According to DFT-r2SCAN, TbHP4O12 (space group P21/c) (remark: 4f levels left out) has an E_above_hull of 0.0 meV/atom and a crystal density of 3.41 g/cc.

According to DFT-r2SCAN, the Ti-V-Fe compound TiV<sub>4</sub>Fe<sub>5</sub> (space group P4/mmm) has a Ti 3d orbital occupancy per atom of 2.9, a DOS-weighted average of E − E<sub>F</sub> over occupied Ti 3d states of -2.11 eV, a V 3d orbital occupancy per atom of 3.9, a DOS-weighted average of E − E<sub>F</sub> over occupied V 3d states of -2.40 eV, a Fe 3d orbital occupancy per atom of 6.7 and a DOS-weighted average of E − E<sub>F</sub> over occupied Fe 3d states of -2.87 eV.

According to DFT-r2SCAN, the Hf-Ta-Ga compound HfTaGa (space group Fmmm) has an unscreened free-electron (Drude) plasma energy of 3.18 eV, a minimum Drude plasma frequency over polarization directions of 2.72 eV, a lowest plasmon energy of 18.58 eV, an absorptance averaged over the solar spectrum in the opaque limit of 46 %, a visible light transmittance of a 10 nm film of 25 % and a spectral width of the indefinite-permittivity range of 0.00 eV.

At the DFT-HSE06 level, the Ta-Pd-Zn compound TaPd<sub>6</sub>Zn (space group P4/mmm) (at 9 GPa) shows a calculated band gap of 0.00 eV.

According to HSE06 + SOC, mobile electrons in GeF<sub>3</sub> (space group Fm-3m) has a thermoelectric power (TEP) at 300 K with doping of 1e+18 per cubic centimetre of -528 uV/K, a thermoelectric power (TEP) at 300 K with doping of 1e+19 per cubic centimetre of -331 uV/K, a thermoelectric power (TEP) at 300 K with doping of 1e+20 per cubic centimetre of -150 uV/K and a thermoelectric power (TEP) at 300 K with doping of 1e+21 per cubic centimetre of -40 uV/K.

At the DFT-r2SCAN level, TbRuGe (space group Pnma) (remark: metallic, and in good metals electrons carry most of the heat) shows a bulk-to-shear modulus ratio of 2.55, a v<sub>l</sub> of 4.51 km s⁻¹, a v<sub>t</sub> of 2.29 km s⁻¹, an average speed of sound of 2.57 km s⁻¹, a Θ<sub>D</sub> of 288 K and an amorphous limit of the lattice thermal conductivity of 0.72 W/(m·K).

At the PBEsol+DMFT level, MnGa2Se4 (space group I-4) (+0.5% uniaxial strain along [001]) shows a largest paramagnetic-state d-shell local moment at long times of 4.809 μB and a max. d-shell μ<sub>inst</sub> of 4.830 μB.

At the DFT-HSE06 level, Bi₂NiRuO₈ (space group Cmmm) shows a calculated smallest direct band-gap energy E<sub>g</sub>,dir of 1.07 eV.

According to DFT-r2SCAN, the Ag-Cu compound Ag<sub>5</sub>Cu (space group P-3m1) has a density of states N(E) averaged over approximately E<sub>F</sub> ± 0.2 eV of 0.260 states/eV per atom, an unscreened plasma energy averaged over polarisation directions of 9.020 eV, a basal-plane Drude plasma energy ħω_p of 9.085 eV, an unscreened plasma frequency along c of 8.888 eV, a direction-averaged ρλ of 8.528 10⁻¹⁶ Ω m² and an in-plane ρλ product of 8.373 10⁻¹⁶ Ω m².

At the r²SCAN + SOC level, SnNS (space group P2<sub>1</sub>/c) shows an undoped electrical conductivity over relaxation time along the best-conducting direction at 900 K of 0.0014 ×10¹⁸ per Ω m s and a σ/τ (no doping, second principal direction, T = 900 K) of 0.0013 ×10¹⁸ per Ω m s.

According to DFT-r2SCAN, LiScZr15O31 (space group P1) has a crystal density of 5.61 g/cc, an energy relative to competing phases of 41 meV/atom and a cohesive energy per atom of 7.35 eV/atom.

According to a dielectric-dependent hybrid + SOC, NaTa<sub>0.75</sub>Nb<sub>0.25</sub>O<sub>3</sub>/Ba<sub>0.5</sub>Pb<sub>0.5</sub>TiO<sub>3</sub>, pseudomorphic on Ba<sub>0.5</sub>Pb<sub>0.5</sub>TiO<sub>3</sub>(001) (remark: this method failed a lab check: barrier for electrons) has a CBO (Ba<sub>0.5</sub>Pb<sub>0.5</sub>TiO<sub>3</sub> − NaTa<sub>0.75</sub>Nb<sub>0.25</sub>O<sub>3</sub>) of -0.248 eV.

At the DFT-r2SCAN level, Nb2V3Si (space group R-3m) shows a reflectance at a wavelength of 450 nm of 55 %, a reflectance at a wavelength of 550 nm of 63 %, a reflectance at a wavelength of 633 nm of 61 % and a reflectance at a wavelength of 650 nm of 61 %.

According to DFT-r2SCAN, CaNbB<sub>2</sub>O<sub>6</sub> (space group R-3) has a V<sub>zz</sub>(O) of -6.47 ×10²¹ V/m², a η of the EFG at O of 0.79, an abs(C<sub>Q</sub>) for O of 4.01 MHz and a highest nuclear quadrupole resonance frequency of oxygen of 1.10 MHz.

According to r²SCAN+rVV10, lithium samarium sulfide (LiSmS<sub>2</sub>) (space group C2/m) has a volume of 21.2 Å³ per atom.

At the DFT-r2SCAN level, BaGd2Sc2O7 (space group P42/mnm) shows a u<sub>rms</sub>,∥c(Ba, 298 K) of 0.078 Å, an rms displacement of Ba perpendicular to c at 298 K of 0.084 Å, a u<sub>rms</sub>,∥c(Gd, 298 K) of 0.062 Å, an rms displacement of Gd perpendicular to c at 298 K of 0.068 Å, a u<sub>rms</sub>,∥c(Sc, 298 K) of 0.070 Å and an rms displacement of Sc perpendicular to c at 298 K of 0.057 Å.

According to DFT-r2SCAN, calcium iridium copper silicide (Ca<sub>3</sub>Ir<sub>2</sub>Cu<sub>2</sub>Si<sub>4</sub>) (space group Immm) has an unscreened free-electron (Drude) plasma energy of 3.42 eV, a minimum Drude plasma frequency over polarization directions of 1.87 eV, a lowest plasmon energy of 16.60 eV, an absorptance averaged over the solar spectrum in the opaque limit of 47 %, a visible light transmittance of a 10 nm film of 33 % and a spectral width of the indefinite-permittivity range of 0.04 eV.

According to optB86b-vdW, silicon ditelluride (space group Pa-3) (+1.6% uniaxial strain along [111]) has a calculated band gap of 0.00 eV.

At the DFT-r2SCAN level, Ba₂RuF₈ (space group C2/m) shows an E_above_hull of 36 meV/atom, a cohesive energy per atom of 4.81 eV/atom and a crystal density of 4.43 g/cc.

According to r²SCAN+rVV10, bismuth gallium selenide (BiGa<sub>2</sub>Se<sub>4</sub>) (space group P4/nnc) (at 600 K) has a cubic-to-harmonic force ratio in percent at classical thermal displacements of 25, a 4ph percentage of the scattering rate of heat-carrying modes of 12 and an off-diagonal contribution to lattice thermal conductivity in percent of 10.

According to PET-OMat-S (machine-learned potential), Al2In2PAsSb2 (space group Fmm2) has a volume of 28.8 Å³ per atom.

At the vdW-DF2 level, cubic Laves phase Rh<sub>2</sub>Ho shows an a of 7.712 Å. Measurements on Rh2Ho (Fd-3m) find a = 7.426 Å (C15 Cu2Mg type).

According to r²SCAN+rVV10, Cd4Te3Se (space group R3m) has an E_above_hull of 14 meV/atom, a cohesive energy per atom of 2.50 eV/atom, a crystal density of 5.74 g/cc and an energy of formation including the spin-orbit interaction of -0.549 eV/atom.

According to DFT-r2SCAN, the Mg-Rh-Ga compound MgRhGa (space group P-3m1) has a volume of 15.0 Å³ per atom.